First-principles data

| crystal | space group | method | remark | result |
|---|---|---|---|---|
| Ga₄PAs₃ | P3m1 | PBEsol | without LO-TO splitting | highest-frequency Γ mode without LO–TO splitting 356 1/cm |
| Ba₄ScRe₂O₁₂ | R3̄m | r²SCAN | - | molecular-field ordering temperature 185 K; Weiss temperature 185 K; magnon bandwidth 311 meV |